Calculated properties

| formula | symmetry | system | method | result |
|---|---|---|---|---|
| AgAlGeS4 | I-4 | neutral Ge vacancy, 35-atom cell, from the pure elements | r2SCAN meta-GGA | E_form 3.44 eV |
| ZnGa2Se4 | P-42m, #111 | substitutional aluminum on the zinc site, in the growth that favours it most | r²SCAN with HSE06 band edges | defect formation energy ΔHD,q (q = +1, EF = EV) -1.21 eV; defect formation energy ΔHD,q (q = 0, EF = EV) 0.94 eV |